First-principles data

r2SCAN run on AgCd2InS4 (I-42m), -3% biaxial strain in the (001) plane finished: elastic strain energy = 6.667 meV per atom, average in-plane stress (tensile positive) = -1.453 GPa
r2SCAN run on rhombohedral ScGaN₂ (R3̄m), at 7.5 GPa finished: a = 3.087 Å, length of lattice vector c = 14.71 Å, mass per unit volume = 5.857 g/cm3, mean nearest-neighbour (NN) spacing = 2.148 Å, minimum distance from Sc to its nearest neighbors = 2.195 Å, first-shell Sc bond distance (max.) = 2.195 Å
r2SCAN run on Nb2AuC (R-3m), +1% biaxial strain in the (10-10) plane (remark: without LO-TO splitting) finished: top zone-centre optical mode = 642 cm^-1
r2SCAN+rVV10 run on I4/mmm In(101) on P63/mmc Be(0001) finished: ideal work of separation = 1.44 J/m², shortest nearest-neighbor distance across the interface = 2.57 Å, work function of In minus that of Be = -1.40 eV
r2SCAN+rVV10 with HSE06 band edges run on tetragonal ZrO₂(100) with a VB(001) overlayer, fit 2 (remark: this method failed a lab check: a barrier's change between two metals on one substrate) finished: n-type barrier height = 1.37 eV, p-type barrier height = 4.32 eV
r2SCAN with spin–orbit coupling run on monoclinic C₄H₃KN₂O₂S (P2/c) finished: SOC-induced valence-band spin splitting = 0.00 meV, valence-band spin-splitting constant = 0.00 eV Å, conduction-band spin splitting Δ_c = 0.00 meV, k-linear conduction-band spin-splitting coefficient = 0.00 eV Å
r2SCAN run on monoclinic LaScGe₂O₇ (C2) finished: formation energy relative to the convex hull = 10 meV per atom, atomization energy per atom = 6.02 eV/atom, mass per unit volume = 4.85 g/cm3
r2SCAN+rVV10 run on ZrGeTeSe3 (Cmc21) finished: formation enthalpy = -0.83 eV/atom
r2SCAN run on orthorhombic CaLaAuNi (Amm2) finished: formation enthalpy = -0.49 eV/atom
r2SCAN+rVV10 and r2SCAN run on monoclinic Hg₂CdS₃ (Cc) finished: elastic stiffness C44 = 11.9 GPa, elastic stiffness C55 = 12.0 GPa, elastic stiffness C66 = 16.8 GPa, elastic stiffness C15 = 6.6 GPa, elastic stiffness C25 = -6.7 GPa, elastic stiffness C35 = -0.2 GPa
HSE06 run on Mn12O17F7 (P1) finished: theoretical smallest direct band-gap energy E_g,dir = 1.10 eV
r2SCAN+rVV10 run on 4H SiC(112̄0) on an AlGaN₂(100) [wurtzite (11-20)] substrate, fit 2 finished: ideal work of separation = 4.53 J/m², shortest nearest-neighbor distance across the interface = 1.78 Å, interfacial dipole = 1.16 eV
HSE06 with spin–orbit coupling run on CdSe–MgS₁₋ₓSeₓ (x = 0.0625) heterointerface on InP(001) finished: band offset CBM(MgS₀.₉₃₇₅Se₀.₀₆₂₅) − CBM(CdSe) = 1.525 eV, band offset VBM(CdSe) − VBM(MgS₀.₉₃₇₅Se₀.₀₆₂₅) = 1.286 eV, theoretical E_g(CdSe) = 1.304 eV, theoretical E_g(MgS₀.₉₃₇₅Se₀.₀₆₂₅) = 4.115 eV
r2SCAN+U run on AgNiInF6 (P-31c), at 300 K finished: κ_L ∥ a (within one 100 nm grain) = 1.6 W/(m K), lattice thermal conductivity along the b axis within a single 100 nm grain = 1.6 W/(m K), single-grain lattice thermal conductivity κ_l (c axis, 100 nm grain) = 0.85 W/(m K)
r2SCAN run on tetragonal potassium tetrafluorozincate (K₂ZnF₄) (I4/mmm) finished: basal-plane hole effective mass = 0.88 m0
r2SCAN run on LiCrSe2 (R-3m) finished: formation enthalpy = -1.10 eV/atom
GFN1-xTB (tight binding) run on orthorhombic Al₆As₅Sb (Pmm2) finished: lowest ω_opt(Γ) (< 0 if imaginary) = -32.94 cm^-1
r2SCAN+U run on CaTi2O4-type ferroferric oxide finished: theoretical band-gap energy = 1.12 eV
r2SCAN run on rhombohedral K₄NpPu₃O₈ (R3̄m) finished: spacing between the uppermost valence band and the next one of like spin = 0.00 eV
r2SCAN run on Mg2Cu (Fddd), (010) surface, ending in Mg over Mg2Cu2 finished: specific surface energy = 1.11 J/m²
r2SCAN run on Ni2Cu13 (P-1) finished: theoretical band-gap energy = 0.00 eV
r2SCAN run on Cs2PtAs2 (Cmcm) finished: electron effective mass = 0.69 m0
HSE06 run on cubic AgCu₃TiS₄ (P4̄3m) finished: theoretical band-gap energy = 2.63 eV
r2SCAN run on orthorhombic CaMg₆Cu₆ (Immm) finished: unscreened Drude plasma frequency ħω_p = 5.90 eV, unscreened plasma energy (minimum over polarisation directions) = 5.75 eV, lowest plasmon energy = 11.04 eV, negative of the ratio of the real to the imaginary part of the permittivity at 633 nm = 2.7, solar absorptivity of the opaque material = 18 %, luminous transmittance T_lum for a 10 nm thin film = 42 %
r2SCAN+rVV10 run on monoclinic Cu₂TiF₈ (C2/m) finished: spacing between the uppermost valence band and the next one of like spin = 0.00 eV
r2SCAN run on tetragonal CaV₂Ru₃ (P4/mmm) finished: reflectance at 450 nm = 63 %, reflectance at 550 nm = 63 %, reflectance at 633 nm = 61 %, reflectance at 650 nm = 61 %
PBEsol run on L12 FePd₃, at 10 GPa finished: lowest ω_opt(Γ) (< 0 if imaginary) = 150.8 cm^-1
r2SCAN run on Gd3O4Br (Cmcm) finished: minimum Gd–O interatomic distance = 2.20 Å, minimum Gd–Br interatomic distance = 3.24 Å
HSE06+D3 run on C34H44 (P-1), at 1.5 GPa finished: first-shell H bond distance (max.) = 1.097 Å, volume strain ε_V = -8.877 %
r2SCAN with spin–orbit coupling run on rhombohedral gallium trifluoride (GaF₃) (R3̄c), CB electrons finished: maximum S²σ/τ at 300 K = 3.0 ×10¹⁰ W/(m K² s), maximum S²σ/τ at 600 K = 8.3 ×10¹⁰ W/(m K² s), maximum S²σ/τ at 900 K = 15 ×10¹⁰ W/(m K² s)
r2SCAN run on (110) tetragonal TiMoN₂ surface (P4/mmm) finished: workfunction = 3.38 eV
r2SCAN run on orthorhombic BaZn₂Ga (Amm2) finished: principal EFG component V_zz at the Ga site = -3.40 ×10²¹ V/m², asymmetry parameter of the electric field gradient at Ga = 0.88, unsigned quadrupole coupling constant (QCC) of Ga = 14.1 MHz, Ga NQR frequency ν_NQR (highest line) = 7.89 MHz